Computed values

Ga2Al2PSb3 (Pm) | DFT-PBEsol | volume of the conventional unit cell (8 atoms) 213.1 Å³ | volume per atom 26.64 Å³
VPtNi (Imm2) | CHGNet 0.3.0 (machine-learned potential) | unit cell volume 78.98 Å³ | number of atoms in the cell 6
KFeCl4 (C2) | r2SCAN+U+rVV10 | volume of the unit cell (Z = 4) 659.8 Å³
Pd3Cu2Zn (P4/mmm) | DFT-r2SCAN | cell volume V 80.52 Å³ | number of atoms in the cell 6
ordered Ta0.25Nb1.75N3 (Pm) | DFT-r2SCAN | cell volume (20 atoms) 199.9 Å³ | volume per atom 9.995 Å³
Li4PoO4 (Cmcm) | DFT-r2SCAN | volume of the conventional unit cell 403.6 Å³ | number of formula units Z 4
GdPd2Ga3 (P6/mmm) | DFT-PBEsol | unit cell volume (Z = 1) 102.7 Å³
NaCl-type CeO | DFT-r2SCAN | cell volume 125.9 Å³ | number of atoms in the cell 8
zincblende MgSe | DFT (LDA) | volume of the conventional unit cell (8 atoms) 202.2 Å³ | volume per atom 25.28 Å³
V2Ni3Si (P63/mmc) | DFT-r2SCAN | unit-cell volume 140.0 Å³ | number of atoms in the cell 12
K3NaMn2F8 (P-3m1) | PBE+U | cell volume V 254.8 Å³ | number of formula units Z 1
Lu3NiGa3Ge2 (P-62m) | DFT-r2SCAN | volume of the unit cell 162.6 Å³ | number of formula units Z 1
MgGa2SiN4 (I-42m) | r2SCAN+D3(BJ)-ATM | unit cell volume (16 atoms) 174.0 Å³
Rb2Hf2O5 (P4/mmm) | DFT (LDA) | unit cell volume (9 atoms) 139.4 Å³
Ca3NSb (P63/mmc) | DFT-PBEsol | cell volume 233.6 Å³ | number of formula units Z 2
Sr4BiPI2 (P2/m) | r2SCAN+rVV10 | volume of the conventional unit cell 297.8 Å³ | number of atoms in the cell 8 | volume per atom 37.23 Å³